DFT results

At the r2SCAN+rVV10 and r2SCAN level, monoclinic Ag₂In₂TeS₃ [C2] shows an electron Frohlich coupling of 0.297, an electron polaron binding of 8.6 meV, an electron polaron mass of 0.12 m_e, a hole Frohlich coupling of 0.607, a hole polaron binding of 18 meV and a mean longitudinal polar phonon of 29 meV.
According to r2SCAN, cubic Ca₆PtO₈ [Fm-3m] has an electron Frohlich coupling of 2.43, an electron polaron binding of 154 meV, an electron polaron mass of 1.3 m_e, a hole Frohlich coupling of 4.77, a hole polaron binding of 313 meV and a mean longitudinal polar phonon of 61 meV.
At the r2SCAN+rVV10 and r2SCAN level, Pb2O3 [Cmcm] shows an electron Frohlich coupling of 1.53, an electron polaron binding of 68 meV, an electron polaron mass of 0.67 m_e, a hole Frohlich coupling of 2.58, a hole polaron binding of 117 meV and a hole polaron mass of 2.4 m_e.
According to r2SCAN+rVV10 and r2SCAN, monoclinic YAgTeSe [P2₁] has an electron Frohlich coupling of 1.07, an electron polaron binding of 26 meV, an electron polaron mass of 0.77 m_e, a hole Frohlich coupling of 0.844, a hole polaron binding of 20 meV and a hole polaron mass of 0.47 m_e.